Computed values

Calculations on La2NiFeO6 (space group C2/m, No. 12) with r2SCAN+U yield a Fermi-level DOS projected onto La 5d orbitals (per eV per La atom) of 0.006, a Fermi-level DOS projected onto La 4f orbitals (per eV per La atom) of 0.005, a Fermi-level DOS projected onto Ni 3d orbitals (per eV per Ni atom) of 0.16, a Fermi-level DOS projected onto Fe 3d orbitals (per eV per Fe atom) of 0.14 and a Fermi-level DOS projected onto O 2p orbitals (per eV per O atom) of 0.13. Calculations on Tl3YSb2S6 (space group C2/m, No. 12) with r2SCAN+rVV10 yield an energy above the ground-state hull of 26 meV per atom, a cohesive energy of the solid of 3.79 eV atom⁻¹, a mass per unit volume of 6.15 g cm⁻³ and a SOC-corrected formation energy of -0.790 eV atom⁻¹.